Calculations on wurtzite BP with PW91 yield a unit cell volume of 48.15 Å³ and a number of atoms in the cell of 4.